formula  symmetry  method  mean plasma frequency [eV]
LaNb4O6 (lanthanum niobium oxide)  P4/mmm  r2SCAN, from the Fermi surface  3.23